Y2MgCu4Ga3 intermetallic in P-4m2 was studied in r²SCAN, where its shortest Cu–Ga bond length equals 2.36 angstrom, its shortest Mg–Cu bond length equals 2.54 angstrom and its shortest Y–Ga bond length equals 3.12 angstrom.
LiCuU2O2Se2 in P-4m2 was studied in r²SCAN, where its shortest U–O bond length equals 2.36 angstrom, its shortest Cu–Se bond length equals 2.50 angstrom and its shortest Li–Se bond length equals 2.50 angstrom.
Within r²SCAN, Mo5B6 (molybdenum boride) in Cmmm is found to have a smallest boron–boron separation d_min of 1.80 angstrom and a shortest Mo–B bond length of 2.29 angstrom.
Within r²SCAN+rVV10, RbCuI2Br6 in P-1 is found to have a shortest Cu–Br bond length of 2.32 angstrom, a shortest I–Br bond length of 2.62 angstrom and a shortest Rb–Br bond length of 3.49 angstrom.
Within r²SCAN+rVV10, Na4TlBr5 in Immm is found to have a shortest Na–Br bond length of 2.90 angstrom and a shortest Tl–Br bond length of 3.08 angstrom.
Within r²SCAN+rVV10, Cs2TiCu2Po4 in C222 is found to have a shortest Cu–Po bond length of 2.69 angstrom, a shortest Ti–Po bond length of 2.71 angstrom and a shortest Cs–Po bond length of 3.91 angstrom.
Within r²SCAN, YScSe3 in Pnma is found to have a shortest Sc–Se bond length of 2.65 angstrom and a shortest Y–Se bond length of 2.85 angstrom.
La2Ir4GaSb3 (lanthanum iridium gallium antimonide) in P-4m2 was studied in r²SCAN, where its shortest Ir–Sb bond length equals 2.57 angstrom, its shortest Ir–Ga bond length equals 2.59 angstrom and its shortest La–Ir bond length equals 3.35 angstrom.
La3Al4Sn2 intermetallic in C2/m was studied in r²SCAN, where its smallest aluminum–aluminum separation d_min equals 2.50 angstrom, its shortest Al–Sn bond length equals 2.66 angstrom and its shortest La–Al bond length equals 3.33 angstrom.
Within r²SCAN, MgCu5Al2 intermetallic in I41/amd is found to have a smallest copper–copper separation d_min of 2.51 angstrom, a shortest Cu–Al bond length of 2.54 angstrom and a shortest Mg–Cu bond length of 2.62 angstrom.
Within r²SCAN+rVV10, La3CoBi intermetallic in I4/mcm is found to have a shortest La–Co bond length of 2.47 angstrom and a shortest La–Bi bond length of 3.74 angstrom.
iridarsenite (IrAs2) in P21/c was studied in r²SCAN, where its shortest Ir–As bond length equals 2.43 angstrom and its smallest arsenic–arsenic separation d_min equals 2.46 angstrom.